[r²SCAN] Li6AsS5I (space group No. 9) (remark: signs depend on the cell's orientation): Pockels coefficient (r53) = -0.60 pm/V, Pockels coefficient (r31) = -0.53 pm/V, Pockels coefficient (r42) = -0.42 pm/V, Pockels coefficient (r23) = -0.05 pm/V
[r²SCAN] Li8SiO6 (space group P63cm) (remark: signs depend on the cell's orientation): Pockels coefficient (r33) = 1.59 pm/V, Pockels coefficient (r13) = -0.73 pm/V, Pockels coefficient (r51) = -0.46 pm/V
[r²SCAN] Ba3SrMo4O16 (space group No. 1) (remark: signs depend on the cell's orientation): Pockels coefficient (r33) = 0.25 pm/V, Pockels coefficient (r61) = -0.24 pm/V, Pockels coefficient (r12) = -0.21 pm/V, Pockels coefficient (r23) = -0.17 pm/V, Pockels coefficient (r42) = -0.16 pm/V, Pockels coefficient (r22) = 0.13 pm/V
[r²SCAN] BaSr2MoN4 (space group Pmn21) (remark: signs depend on the cell's orientation): Pockels coefficient (r33) = 6.58 pm/V, Pockels coefficient (r23) = -2.63 pm/V, Pockels coefficient (r13) = -2.06 pm/V, Pockels coefficient (r51) = -1.98 pm/V, Pockels coefficient (r42) = -1.86 pm/V
[r²SCAN] Ag2GaAlO4 (space group No. 82) (remark: signs depend on the cell's orientation): Pockels coefficient (r63) = 9.59 pm/V, Pockels coefficient (r41) = 5.67 pm/V, Pockels coefficient (r13) = 0.59 pm/V, Pockels coefficient (r51) = 0.57 pm/V
[r²SCAN and r²SCAN+rVV10] CsHgBr3 (space group No. 152) (remark: signs depend on the cell's orientation): Pockels coefficient (r11) = -3.01 pm/V, Pockels coefficient (r41) = -1.19 pm/V
[r²SCAN] Rb2Ca2Si3O9 (space group No. 7) (remark: signs depend on the cell's orientation): Pockels coefficient (r23) = 1.46 pm/V, Pockels coefficient (r33) = -0.91 pm/V, Pockels coefficient (r42) = 0.80 pm/V, Pockels coefficient (r21) = 0.62 pm/V, Pockels coefficient (r51) = -0.28 pm/V, Pockels coefficient (r53) = 0.25 pm/V
[r²SCAN] Ag2GaAlS4 (space group No. 82) (remark: signs depend on the cell's orientation): Pockels coefficient (r41) = -2.39 pm/V, Pockels coefficient (r63) = -2.35 pm/V, Pockels coefficient (r51) = 0.52 pm/V, Pockels coefficient (r13) = 0.50 pm/V
[r²SCAN] LuYO2(O2) (space group No. 8) (remark: signs depend on the cell's orientation): Pockels coefficient (r33) = -0.59 pm/V, Pockels coefficient (r11) = 0.26 pm/V, Pockels coefficient (r13) = -0.22 pm/V, Pockels coefficient (r53) = 0.21 pm/V, Pockels coefficient (r42) = 0.20 pm/V, Pockels coefficient (r21) = 0.10 pm/V